Calculated properties

## Ba2SrWO6 (#225)
r²SCAN results
cell volume V (40 atoms): 638.5 Å³
volume per atom: 15.96 Å³

## CaPbCl2I2 (#2)
rVV10 results
volume of the unit cell (12 atoms): 429.7 Å³
volume per atom: 35.81 Å³